First-principles data

LiNd4Ge4 [Pnma] / DFT (r2SCAN) / energy above the convex hull: 0.0 meV atom⁻¹ / DOS(E_F): 0.41 per eV per atom / bare Sommerfeld coefficient: 8.73 mJ/(mol K²) / crystallographic density D_x: 6.42 g/cm³
Mg2YAs2 [P-3m1] / PET-OMAD-S (machine-learned potential) / lowest optical-branch frequency at the BZ center (negative for an imaginary mode): 122.2 1/cm / average linear CTE at 300 K: 11.08 10⁻⁶/K / mean Gruneisen parameter ⟨γ⟩ (300 K): 1.237 / isobaric heat capacity at 300 K: 117.65 J/(mol K) / S(298.15 K): 163.30 J/(mol K)
AgCd2InS4 [Cm] / PET-OMAD-S (machine-learned potential) / lowest optical-branch frequency at the BZ center (negative for an imaginary mode): 32.75 1/cm / average linear CTE at 300 K: 3.699 10⁻⁶/K / mean Gruneisen parameter ⟨γ⟩ (300 K): 0.405 / isobaric heat capacity at 300 K: 185.60 J/(mol K) / S(298.15 K): 299.92 J/(mol K)
HoIr2 [Fd-3m] / DFT (r2SCAN) (remark: 4f levels left out) / energy above the convex hull: 0.0 meV atom⁻¹ / DOS(E_F): 0.52 per eV per atom / bare Sommerfeld coefficient: 3.63 mJ/(mol K²) / crystallographic density D_x: 17.25 g/cm³ / ΔH_f (incl. SOC): -0.940 eV/atom
AlCOSc [R-3m] / a learned potential, quasi-harmonic to first order, at constant pressure, without any electrons' part, on a structure that the potential relaxed and DFT didn't / heat capacity at constant pressure at 300 K by a learned potential: 70.8 J/(mol K)
CrSnTe4Tl [Pm] / r2SCAN+rVV10 / energy above the convex hull: 41 meV atom⁻¹ / E_coh: 3.10 eV/atom / DOS(E_F): 0.23 per eV per atom / bare Sommerfeld coefficient: 3.85 mJ/(mol K²) / crystallographic density D_x: 6.35 g/cm³ / ΔH_f (incl. SOC): -0.281 eV/atom
FePt2Cu [P4/mmm] / DFT (r2SCAN) / energy above the convex hull: 39 meV atom⁻¹ / E_coh: 5.27 eV/atom / DOS(E_F): 0.52 per eV per atom / bare Sommerfeld coefficient: 4.92 mJ/(mol K²) / crystallographic density D_x: 15.45 g/cm³ / ΔH_f (incl. SOC): -0.271 eV/atom; vs expt.: density = 14.9 g/cm³ (tulameenite)
BaPt2Sb2 [P4/nmm] / DFT (r2SCAN) / energy above the convex hull: 8 meV atom⁻¹ / E_coh: 4.59 eV/atom / DOS(E_F): 0.55 per eV per atom / bare Sommerfeld coefficient: 6.50 mJ/(mol K²) / crystallographic density D_x: 10.52 g/cm³ / ΔH_f (incl. SOC): -0.860 eV/atom; vs expt.: BaPt2Sb2 (monoclinic variant of CaBe2Ge2 type, C2/m): Sommerfeld coefficient = 8.6 mJ/(mol K²) (polycrystal)
SrLaCoO4 [I4mm] / r2SCAN+U / C_V at 50 K: 20.3 J/(mol K) / C_V at 100 K: 61.6 J/(mol K) / C_V at 200 K: 116.9 J/(mol K) / C_V at 298 K: 142.1 J/(mol K) / C_V at 600 K: 165.2 J/(mol K) / C_V at 1000 K: 170.8 J/(mol K)
V12PbAs3 [Fm-3] / PBEsol+DMFT / electronic specific heat coefficient C_el/T: 34.13 mJ/(mol K²)
GePdTa [P-62m] / PBEsol+DMFT / electronic specific heat coefficient C_el/T: 6.720 mJ/(mol K²)
MoV3 [Fm-3m] / PET-OMAD-S (machine-learned potential) / lowest optical-branch frequency at the BZ center (negative for an imaginary mode): 196.7 1/cm / average linear CTE at 300 K: 8.164 10⁻⁶/K / mean Gruneisen parameter ⟨γ⟩ (300 K): 1.603 / isobaric heat capacity at 300 K: 93.48 J/(mol K) / S(298.15 K): 115.28 J/(mol K)
Ni3Cu [Pmm2] / DFT (r2SCAN) / energy above the convex hull: 65 meV atom⁻¹ / E_coh: 4.40 eV/atom / DOS(E_F): 0.90 per eV per atom / bare Sommerfeld coefficient: 8.48 mJ/(mol K²) / crystallographic density D_x: 9.26 g/cm³
Ni6Cu2Zn [Fmmm] / PBEsol+DMFT / electronic specific heat coefficient C_el/T: 68.031 mJ/(mol K²)
rocksalt quicklime (CaO) [Fm-3m] / DFT (PBEsol) / average linear CTE at 300 K: 11.84 10⁻⁶/K / mean Gruneisen parameter ⟨γ⟩ (300 K): 1.602 / isobaric heat capacity at 300 K: 42.88 J/(mol K) / S(298.15 K): 40.10 J/(mol K); vs expt.: linear thermal expansion coefficient = 13.8 10⁻⁶/K (rock salt), Grüneisen parameter = 1.27, heat capacity = 42.8 J/(mol K) (lime, 298 K), standard entropy = 38.1 J/(mol K) (cubic, 298 K)
CoRh [Pnma] / PBEsol+DMFT / electronic specific heat coefficient C_el/T: 18.380 mJ/(mol K²)